1. K2TlI3 (Immm): r2SCAN+rVV10 m*_h,b 0.33 m_0, effective hole mass parallel to a 7.9 m_0, c-axis hole effective mass 32 m_0